Calculated properties

1. 1T-tin(IV) sulfide: a thermal average over PBEsol's bands (fitted to HSE06's) conduction-band conductivity mass m*σ based on HSE06 band energies 0.460 m0